vanadium iridium silicide V2IrSi2 (#127) by DFT (r2SCAN) → cell volume 138.0 Å³, number of atoms in the cell 10, volume per atom 13.80 Å³
RbYS2 (R-3m) by r²SCAN+rVV10 → unit-cell volume (hexagonal axes) 323.8 Å³, number of atoms in the cell 12
Ge (P43212) by DFT (PBE) → volume of the conventional unit cell (12 atoms) 259.2 Å³
cubic Cu5Lu by DFT (r2SCAN) → conventional cell volume 329.3 Å³, number of formula units Z 4, volume per atom 13.72 Å³
aluminum indium phosphide Al3InP4 (#215) by SevenNet-l3i5 (machine-learned potential) → cell volume V 177.2 Å³, number of formula units Z 1
MnFe3Co2Ni2 intermetallic (#21) by DFT (PBEsol) (remark: doubtful) → unit cell volume 169.8 Å³, number of atoms in the cell 16
cobalt monogermanide (#62) by DFT (PBEsol) → unit cell volume (8 atoms) 101.9 Å³
Sn2Te3 (R-3m) by r²SCAN+rVV10 → conventional cell volume (hexagonal axes) 477.1 Å³, number of formula units Z 3
indium gallium phosphide In3GaP4 (#6) by SCAN → unit cell volume (8 atoms) 192.8 Å³
BeTeO4 (#20) by DFT (r2SCAN) → unit cell volume 335.0 Å³, number of formula units Z 4
Cu2SiS2Se (Imm2) by DFT (PBEsol) → volume of the conventional unit cell (Z = 2) 218.2 Å³
cesium platinum arsenide Cs2PtAs (#38) by r²SCAN+rVV10 → unit-cell volume 561.8 Å³, number of atoms in the cell 16, volume per atom 35.11 Å³